Simulation summary

nickel selenide (NiSe) in P-3m1, 2D slab, 4-layer stack
functional: rVV10
energy of cleavage: 0.48 J/m^2

arsenic(III) oxide (As2O3) in C2, 2D slab, 1-layer
functional: HSE06+D3
energy of cleavage: 0.14 J/m^2

2H-tantalum disulfide, 2D slab, 2-layer stack
functional: r2SCAN+D3(BJ)
energy of cleavage: 0.45 J/m^2

CaBiBS4 in C2/m, sheet, 2 layers
functional: HSE06+D3
energy of cleavage: 0.29 J/m^2

Al2Mg2Se3Te2 in P-3m1, 2D slab, 2-layer stack
functional: r2SCAN+D4
energy of cleavage: 0.19 J/m^2

HfZrS2Se2 in Cm, sheet, 1 layer
functional: r2SCAN+D3(BJ)
energy of cleavage: 0.34 J/m^2

MoNbS4 in Pmmn, 2D slab, 2-layer stack
functional: r2SCAN+D3(BJ)
energy of cleavage: 0.48 J/m^2

PoSbBr in P3m1, sheet, 4 layers
functional: r2SCAN+D3(BJ)
energy of cleavage: 0.64 J/m^2

ZnPbSe2 in P63mc, 2D slab, 1-layer
functional: r2SCAN+rVV10
energy of cleavage: 0.87 J/m^2

ordered MoS0.5Se0.5Te in C2/m, 2D slab, 1-layer
functional: r2SCAN+D3(BJ)
energy of cleavage: 0.44 J/m^2

CoSb2O3Br2 in P-1, 2D slab, 2-layer stack
functional: rVV10
remark: not the ground state
energy of cleavage: 0.32 J/m^2

indium(III) sulfide (In2S3) in Pbam, 2D slab, 1-layer
functional: r2SCAN+D3(BJ)-ATM
energy of cleavage: 0.30 J/m^2

NaCN4H3O in Pmma, sheet, 1 layer
functional: rev-vdW-DF2
energy of cleavage: 0.86 J/m^2

PbMgBr4 in P2/m, 2D slab, 2-layer stack
functional: rVV10
energy of cleavage: 0.24 J/m^2

SnTiHfS6 in Cm, 2D slab, 3-layer stack
functional: rVV10
energy of cleavage: 0.41 J/m^2

PtTaSe2Te2 in Pm, 2D slab, 1-layer
functional: optB88-vdW
energy of cleavage: 0.39 J/m^2

LiC12 in P6/mmm, sheet, 3 layers
functional: rev-vdW-DF2
energy of cleavage: 0.46 J/m^2

TaSeTe in P3m1, 2D slab, 2-layer stack
functional: rVV10
energy of cleavage: 0.50 J/m^2

Mo2SSe2Te in Cm, sheet, 1 layer
functional: HSE06+D3
energy of cleavage: 0.32 J/m^2

cadmium bromide (CdBr2) in R-3m, 2D slab, 4-layer stack
functional: r2SCAN+D3(BJ)
energy of cleavage: 0.21 J/m^2

SbSeCl in P63mc, 2D slab, 3-layer stack
functional: rVV10
energy of cleavage: 0.42 J/m^2

Te2SeO7 in Pmn21, 2D slab, 2-layer stack
functional: r2SCAN+D3(BJ)
energy of cleavage: 0.69 J/m^2

HfZrSe3Te in C2/m, sheet, 3 layers
functional: PET-OMat-S+D3(BJ) (machine-learned potential)
energy of cleavage: 0.44 J/m^2

4H(a)-tantalum diselenide, 2D slab, 1-layer
functional: r2SCAN+rVV10
energy of cleavage: 0.37 J/m^2

2H-tin disulfide, 2D slab, 1-layer
functional: r2SCAN+D3(BJ)
energy of cleavage: 0.28 J/m^2

TiHf2Se4Te2 in C2/m, 2D slab, 1-layer
functional: rVV10
energy of cleavage: 0.39 J/m^2

TaTe3 in P21/m, 2D slab, 1-layer
functional: rVV10
energy of cleavage: 0.49 J/m^2

OsKOBr4 in C2/m, 2D slab, 2-layer stack
functional: r2SCAN+rVV10
remark: doubtful
energy of cleavage: 0.28 J/m^2

WSTe in R3m, 2D slab, 4-layer stack
functional: LDA
energy of cleavage: 0.33 J/m^2

VMoS4 in Cm, 2D slab, 1-layer
functional: rVV10
energy of cleavage: 0.50 J/m^2

SbS2 in C2/m, sheet, 2 layers
functional: rVV10
energy of cleavage: 0.51 J/m^2

PtHf4S10 in C2/m, 2D slab, 2-layer stack
functional: r2SCAN+D3(BJ)
energy of cleavage: 0.36 J/m^2